Simulation summary

- AuSb<sub>2</sub>Se (C2/m, monoclinic): r2SCAN meta-GGA plasma frequency 8.22 eV, rms electron group velocity at E<sub>F</sub> 11.2 ×10⁵ m/s, interconnect figure of merit ρλ 8.69 ×10⁻¹⁶ Ω m², lowest Drude plasma frequency 8.18 eV, maximum plasma frequency 8.26 eV, figure of merit ρλ along the optimal transport axis 8.57 ×10⁻¹⁶ Ω m²
- Ir<sub>2</sub>Ga<sub>3</sub> (P-3m1, trigonal): HSE06 hybrid DFT lowest zone-centre optic mode frequency (negative when imaginary) 115.8 cm-1
- Ti<sub>5</sub>AuSb<sub>3</sub> (P6<sub>3</sub>/mcm, hexagonal): r2SCAN meta-GGA ε<sub>2</sub>^inter(3 eV) 11, ε<sub>2</sub>^inter(5 eV) 11
- YCuHfS4 (Imma), holes: HSE06+SOC Seebeck coefficient at 600 K and a carrier concentration of 1e+18 cm⁻³ 560 μV/K, Seebeck coefficient at 600 K and a carrier concentration of 1e+19 cm⁻³ 365 μV/K, Seebeck coefficient at 600 K and a carrier concentration of 1e+20 cm⁻³ 196 μV/K, Seebeck coefficient at 600 K and a carrier concentration of 1e+21 cm⁻³ 98 μV/K
- hexagonal lanthanum(III) oxide, yttrium–oxygen complex (Y<sub>La</sub>–O<sub>i</sub>): HSE06 hybrid DFT (remark: the host may rearrange around O_i(+2)) pairing energy for Y<sub>La</sub><sup>0</sup> + O<sub>i</sub><sup>2+</sup> → (Y<sub>La</sub>–O<sub>i</sub>)<sup>2+</sup> (positive if bound) 0.79 eV
- Co4Al3Si (P4/mmm): r2SCAN meta-GGA magnetic moment per atom 0.20 μB/atom
- SnI<sub>2</sub> (stannous iodide) (C2/m, monoclinic): r2SCAN+SOC relaxation-time-normalized electrical conductivity of the undoped crystal along its most conductive axis at 900 K 0.00024 ×10¹⁸ per Ω m s, relaxation-time-normalized conductivity at 900 K (undoped, second-highest principal value) 0.00012 ×10¹⁸ per Ω m s, σ/τ (no doping, third principal direction, T = 900 K) 0.00011 ×10¹⁸ per Ω m s
- Ta<sub>5</sub>VRu<sub>4</sub> (P4/mmm, tetragonal): r2SCAN meta-GGA total spin moment (SOC included) 0.80 μB per formula unit
- K<sub>5</sub>LiO<sub>2</sub>Po (P4/mmm, tetragonal): PET-MAD-S 1.6 (machine-learned potential) bulk modulus K 22 GPa
- CeO<sub>2</sub>(111) grown on ZrS<sub>2</sub>(0001): r2SCAN+rVV10 work of separation per unit area 0.409 J m-2, minimum interfacial distance 3.32 Å, interface dipole potential step ΔV 0.354 eV
- CaMn4Sb12 (Im-3): r2SCAN meta-GGA E<sub>f</sub> -0.17 eV per atom
- Ba<sub>4</sub>Hf<sub>3</sub>TiO<sub>12</sub> (Amm2, orthorhombic): r2SCAN meta-GGA conduction-band effective mass 2.30 m₀
- AgInW<sub>2</sub>O<sub>8</sub> (silver indium tungsten oxide) (P2/c, monoclinic), CB electrons: HSE06+SOC Seebeck coefficient at 600 K and a carrier concentration of 1e+18 cm⁻³ -791 μV/K, Seebeck coefficient at 600 K and a carrier concentration of 1e+19 cm⁻³ -592 μV/K, Seebeck coefficient at 600 K and a carrier concentration of 1e+20 cm⁻³ -394 μV/K, Seebeck coefficient at 600 K and a carrier concentration of 1e+21 cm⁻³ -196 μV/K
- Y<sub>6</sub>C<sub>2</sub>N (C2/m, monoclinic), (10-1) face: r2SCAN+rVV10 specific surface energy 1.37 J m-2
- Zr<sub>2</sub>CuGe<sub>4</sub> (Cmcm, orthorhombic): r2SCAN meta-GGA bulk modulus K 122 GPa
- Mg<sub>4</sub>MnTa<sub>3</sub>N<sub>8</sub> (R-3m, rhombohedral): r2SCAN meta-GGA g(E<sub>F</sub>) 0.30 per eV per atom